crystal	symmetry	system	functional	remark	result
BiGd3O7	P-1, triclinic	-	DFT (r2SCAN)	-	mean phonon frequency (Gd) 133 cm-1; mean phonon frequency (Bi) 162 cm-1; mean phonon frequency (O) 391 cm-1
CsCu2Sc3Te6	C2/m, monoclinic	hole transport	HSE06 + spin-orbit coupling	-	highest power factor over relaxation time (300 K) 2.8 ×10¹⁰ W/(m K² s); highest power factor over relaxation time (600 K) 7.3 ×10¹⁰ W/(m K² s); highest power factor over relaxation time (900 K) 13 ×10¹⁰ W/(m K² s)
ZrSn2F8	C2/m	-	hybrid DFT (HSE06)	-	computed band gap 5.06 eV
AgSeY2	R-3m, rhombohedral	-	r²SCAN+rVV10	-	interband ε2 (0.5 eV) 53; interband ε2 (0.75 eV) 43; interband ε2 (1 eV) 27; interband ε2 (1.25 eV) 13; interband ε2 (1.5 eV) 5.8; interband ε2 (2 eV) 6.1
perovskite caesium calcium hydride	-	at 300 kelvin	DFT (r2SCAN)	-	median free path (heat carriers) 27 nm; median speed (heat carriers) 2.5 km/s; median lifetime (heat carriers) 9.7 ps
K2O8V3 fresnoite	-	-	r²SCAN+U	the magnetic order is undecided	net moment 0.08 μB/atom
Cs4Pa3Se12U	Im-3m, cubic	-	r²SCAN+rVV10	-	net moment 0.00 μB/atom
Ca2BiScO6	P21/c	electrons	HSE06 + spin-orbit coupling	-	Seebeck coefficient at 300 K (doping 1e+18 per cm³) -461 μV/K; Seebeck coefficient at 300 K (doping 1e+19 per cm³) -268 μV/K; Seebeck coefficient at 300 K (doping 1e+20 per cm³) -118 μV/K; Seebeck coefficient at 300 K (doping 1e+21 per cm³) -52 μV/K
potassium lead copper nitrite	Fmmm, orthorhombic	-	r²SCAN+U	-	energy above hull 136 meV/atom; density 3.43 g/cm³; formation energy with spin-orbit coupling -0.706 eV/atom
IrRh6Sc	P4/mmm, tetragonal	-	DFT (r2SCAN)	-	interband ε2 (3 eV) 16; interband ε2 (5 eV) 7.6
Cu2Pd5Ti5	C2/m, monoclinic	-	DFT (r2SCAN)	-	nearest neighbours (Ti–Pd) 2.60 Å; nearest neighbours (Pd–Cu) 2.63 Å; nearest neighbours (Ti–Cu) 2.64 Å
Rb2ScSe3	Cmcm	-	r²SCAN+rVV10	-	plasma frequency 3.01 eV; rms Fermi velocity 11.4 ×10⁵ m/s; resistivity times mean free path 61.9 ×10⁻¹⁶ Ω m²; lowest plasma frequency 0.02 eV; highest plasma frequency 5.21 eV; resistivity times mean free path along best axis 20.6 ×10⁻¹⁶ Ω m²
GaNi5P	P4/mmm, tetragonal	-	HSEsol	-	computed band gap 0.00 eV
AuSiAs	R3m	+3% uniaxial strain along [11-20], other dimensions held	optB88-vdW	-	energy relative to the unstrained cell 6.055 meV/atom; uniaxial stress, positive in tension 2.674 GPa
InSe3	P1, triclinic	at 300 kelvin	r²SCAN+rVV10	-	lattice thermal conductivity (a) 2.2 W/(m K); lattice thermal conductivity (b) 0.73 W/(m K); lattice thermal conductivity (c) 1.1 W/(m K)
AsCuOTh	P4/nmm, tetragonal	-	hybrid DFT (HSE06)	-	computed band gap with spin-orbit coupling 0.00 eV
C8H22I4N2Pb	P2_1/c, monoclinic	-	r²SCAN+rVV10	-	energy above hull 44 meV/atom; cohesive energy 3.86 eV/atom; density 2.97 g/cm³; formation energy with spin-orbit coupling -0.291 eV/atom
Cu2MnZn	Fm-3m, cubic	-	DFT (r2SCAN)	-	interband ε2 (3 eV) 8.0; interband ε2 (5 eV) 7.3
CaF9K3Ni2	P-3m1, trigonal	-	r²SCAN+U	-	net moment 0.00 μB/atom
Ba2IrNiO6	Fm-3m, cubic	biaxial ε∥ = +1%, (001) plane	hybrid DFT (HSE06)	without LO-TO splitting	top optical phonon 755 cm-1
AcK2LaTe4	P2/m, monoclinic	-	r²SCAN + spin-orbit coupling	-	valence spin splitting 0.00 meV; valence spin splitting coefficient α 0.00 eV Å; conduction spin splitting 0.00 meV; conduction spin splitting coefficient α 0.00 eV Å
Li2Pd	P6/mmm	-	r²SCAN + spin-orbit coupling	The undoped crystal's own electrons and holes change the coefficient by 10 μV/K or more up to 10²¹ per cm³ at 300 K, up to 10²¹ at 600 K and up to 10²¹ at 900 K, and the second set's often at heavier doping and lower temperature too. Those values, of which some even have their sign reversed, hang on the overlap, and on giving electrons and holes the same relaxation time. HSE06 gives these bands no gap	undoped Seebeck coefficient (300 K) -3 μV/K; undoped Seebeck coefficient (600 K) -7 μV/K; undoped Seebeck coefficient (900 K) -10 μV/K
N6Sc2TaTi3	C2/m, monoclinic	-	DFT (r2SCAN)	-	interband ε2 (3 eV) 2.2; interband ε2 (5 eV) 6.6
Ti3Ta3Ge4	Amm2	-	DFT (r2SCAN)	-	interband ε2 (0.5 eV) 65; interband ε2 (0.75 eV) 49; interband ε2 (1 eV) 39; interband ε2 (1.25 eV) 31; interband ε2 (1.5 eV) 26; interband ε2 (2 eV) 19